{"formula": "1L-CaI2/1L-Sb2Te3", "xc": "r2SCAN+rVV10", "interfacial binding energy (Eb) [meV/Å^2]": 9.98, "interlayer spacing [Å]": 3.80, "interface dipole potential step [eV]": -0.0830}
{"formula": "Bi2Te2Se on antimonene", "xc": "r2SCAN+rVV10", "remark": "unreliable, as it has next to no gap", "interfacial binding energy (Eb) [meV/Å^2]": 13.1, "interlayer spacing [Å]": 3.64, "interface dipole potential step [eV]": 0.0421}